Calculated properties

formula  functional  remark  result
amorphous arsenic-tellurium (46 at.% As and 54 at.% Te)  r2SCAN+rVV10  a learned potential made the glass; this method failed its lab check; its conductivities tend to be low  Allen-Feldman thermal conductivity (600 K) 0.132 W/(m K)
amorphous arsenic-tellurium-selenium (45 at.% As, 29 at.% Te and 26 at.% Se)  r2SCAN+rVV10  a learned potential made the glass; this method failed its lab check; its conductivities tend to be low  Allen-Feldman thermal conductivity (600 K) 0.135 W/(m K)
amorphous Si73Y11Al10Mg6 oxynitride with 20% N  r2SCAN+rVV10  a learned potential made the glass; this method failed its lab check; its conductivities tend to be low  Allen-Feldman thermal conductivity (100 K) 0.443 W/(m K); Allen-Feldman thermal conductivity (150 K) 0.648 W/(m K); Allen-Feldman thermal conductivity (200 K) 0.795 W/(m K); Allen-Feldman thermal conductivity (250 K) 0.903 W/(m K); Allen-Feldman thermal conductivity (400 K) 1.09 W/(m K); Allen-Feldman thermal conductivity (500 K) 1.16 W/(m K)
amorphous Ti46Ge33Ta21 oxide  r2SCAN+rVV10  a learned potential made the glass; this method failed its lab check; its conductivities tend to be low  Allen-Feldman thermal conductivity (100 K) 0.386 W/(m K); Allen-Feldman thermal conductivity (150 K) 0.531 W/(m K); Allen-Feldman thermal conductivity (200 K) 0.634 W/(m K); Allen-Feldman thermal conductivity (250 K) 0.710 W/(m K); Allen-Feldman thermal conductivity (400 K) 0.841 W/(m K); Allen-Feldman thermal conductivity (500 K) 0.886 W/(m K)
amorphous Si₂₃.₈Y₁₅.₂O₄₂.₁N₁₈.₉  r2SCAN+rVV10  a learned potential made the glass; this method failed its lab check; its conductivities tend to be low  Allen-Feldman thermal conductivity (100 K) 0.393 W/(m K); Allen-Feldman thermal conductivity (150 K) 0.541 W/(m K); Allen-Feldman thermal conductivity (200 K) 0.644 W/(m K); Allen-Feldman thermal conductivity (250 K) 0.719 W/(m K); Allen-Feldman thermal conductivity (400 K) 0.849 W/(m K); Allen-Feldman thermal conductivity (500 K) 0.895 W/(m K)
amorphous Bi49Ti31Nb20 oxide  r2SCAN+rVV10  a learned potential made the glass; this method failed its lab check; its conductivities tend to be low  Allen-Feldman thermal conductivity (100 K) 0.330 W/(m K); Allen-Feldman thermal conductivity (150 K) 0.460 W/(m K); Allen-Feldman thermal conductivity (200 K) 0.556 W/(m K); Allen-Feldman thermal conductivity (250 K) 0.625 W/(m K); Allen-Feldman thermal conductivity (400 K) 0.737 W/(m K); Allen-Feldman thermal conductivity (500 K) 0.772 W/(m K)
amorphous Hf₂₁.₃Ba₁₅.₁La₂.₃O₆₁.₂  r2SCAN+rVV10  a learned potential made the glass; this method failed its lab check; its conductivities tend to be low  Allen-Feldman thermal conductivity (600 K) 0.668 W/(m K)
amorphous germanium-tellurium (36 at.% Ge and 64 at.% Te)  r2SCAN+rVV10  a learned potential made the glass; this method failed its lab check; its conductivities tend to be low  Allen-Feldman thermal conductivity (600 K) 0.145 W/(m K)